Simulation summary

formula, symmetry, system, functional, remark, result
Ni2FeSnO6, R3, -, r2SCAN+U, -, local magnetic moment on Fe 3.97 μ_B
Ca4RhIn, #15, -, r2SCAN, -, mass per unit volume 3.52 g/cm³; E_hull (compound itself excluded from the hull) -3 meV per atom; crystal binding energy relative to isolated atoms 3.12 eV per atom; total DOS at the Fermi energy 0.41 per eV per atom
Ir2CoPt, R3m, -, MACE-MPA-0 (machine-learned potential), -, C44 118.5 GPa; Poisson's ratio (Voigt–Reuss–Hill average) 0.294; longitudinal sound speed in the polycrystalline material 5.149 km s⁻¹; transverse wave speed cT in a polycrystalline solid 2.779 km s⁻¹; Debye temperature derived from elastic moduli 382.4 K
LiFeV(P2O7)2, #1, -, r2SCAN+U, -, number of 3d electrons per iron atom in filled states 5.6; occupied Fe 3d band centre relative to the VBM -6.13 eV; number of 3d electrons per vanadium atom in filled states 2.9; occupied V 3d band centre relative to the VBM -3.47 eV; number of 3p electrons per phosphorus atom in filled states 1.1; occupied P 3p band centre relative to the VBM -5.94 eV
SrMgSi, #216, -, r2SCAN, -, "maximum phonon frequency at Γ (simulation cell) 250.5 cm⁻¹; E_mix (ref. Mg2Si and Sr2Si, both Fm-3m) 11.45 meV per atom"
Sr2YBiO6, Fm-3m, -, r2SCAN, -, number of 4d electrons per yttrium atom in filled states 1.4; occupied Y 4d band centre relative to the VBM -2.35 eV; number of 6s electrons per bismuth atom in filled states 0.9; occupied Bi 6s band centre relative to the VBM -8.13 eV; number of 6p electrons per bismuth atom in filled states 1.1; occupied Bi 6p band centre relative to the VBM -3.73 eV
Si4S7O, #1, -, HSE06, without LO-TO splitting, highest optical phonon frequency at Γ 1011 cm⁻¹
R-3m Bi4Se3(0001) on R3m MoS2(0001), -, -, r2SCAN+rVV10 with HSE06 band edges, this method failed a lab check: a barrier's change between two metals on one substrate, n-type barrier height 0.31 eV; p-type barrier height 1.10 eV
BaAu2Ge, #119, -, r2SCAN, -, reflectivity (450 nm) 48 %; reflectivity (550 nm) 48 %; reflectivity (633 nm) 47 %; reflectivity (650 nm) 47 %
P63/mmc Sr(0001) on Pm-3m TiIr3(110), -, -, r2SCAN+rVV10, -, work of separation W_sep 2.89 J m⁻²; minimum atom–atom distance between film and substrate 2.89 angstrom; Φ(Sr) − Φ(TiIr3) -2.06 eV
Y2FeNi3Ge4, #115, -, r2SCAN, -, C11 205 GPa; C12 68.7 GPa; C13 102 GPa; C33 182 GPa; C44 64.1 GPa; C66 42.4 GPa
Hf2FePd9, #164, -, r2SCAN, not the ground state, "N(E) within ~0.4 eV of EF 0.367 states/eV per atom; degree of spin polarisation around EF -33.66 %; maximum phonon frequency at Γ (simulation cell) 219.9 cm⁻¹; largest single-site spin moment (m_max) 3.716 μ_B; E_mix (ref. FePd3 and HfPd3, both Pm-3m) -12.22 meV per atom"
interface between Ni2Ga3 and Si (111), -, -, r2SCAN with HSE06 band edges, this method failed its lab check, n-type barrier height 0.55 eV; p-type barrier height 0.57 eV
CeIr2Si, #141, "(103) facet, outermost layer Ce, subsurface Ir, Ce and Si", r2SCAN, -, half the trace of the surface stress tensor (tensile positive) 0.3 N/m
SmPS4, #142, -, r2SCAN, 4f levels left out, energy above the convex hull 0.0 meV per atom; mass per unit volume 3.61 g/cm³
PtPdNi2Si2, #99, "Al_Ni center, 1/8 substitution", PBEsol, -, ΔE_sub 1.91 eV
Na6O(PO4)Br, #216, -, HSE06, -, calculated minimum vertical gap between the valence and conduction bands 4.03 eV; bandgap calculated with spin–orbit coupling (SOC) 3.97 eV
Mg3W5Ag2, Cmme, -, r2SCAN, -, mass per unit volume 11.88 g/cm³; E_hull (compound itself excluded from the hull) 109 meV per atom; crystal binding energy relative to isolated atoms 5.05 eV per atom; total DOS at the Fermi energy 0.33 per eV per atom
SrRhCuSb2, #129, -, r2SCAN, -, reflectivity (450 nm) 43 %; reflectivity (550 nm) 42 %; reflectivity (633 nm) 51 %; reflectivity (650 nm) 53 %
NbFe4Ir, #216, -, r2SCAN, -, bulk modulus 202 GPa
Ti7Fe17Si8, Fm-3m, -, r2SCAN, -, modulus of rigidity 161 GPa; Young's modulus 397 GPa
CaNi2O4, #141, -, r2SCAN+U shifted to the HSE06 gap, -, zero-frequency electronic refractive index 2.35; electronic contribution to the dielectric constant 5.51; real refractive index (589 nm) 2.61; long-wavelength birefringence 0.298; 589 nm birefringence 0.282; direct absorption onset at α = 1 μm⁻¹ 2.41 eV
HfMoS3Te, #156, at 1 GPa, LDA, -, N(E) within ~0.2 eV of EF 0.655 states/eV per atom
La2OsAgC, P4/mmm, -, r2SCAN, -, electric field gradient Vzz at La -28.6 ×10²¹ V/m²; asymmetry parameter of the electric field gradient at La 0.36; absolute value of the nuclear quadrupole coupling constant of lanthanum 142 MHz; highest NQR transition frequency for La 30.1 MHz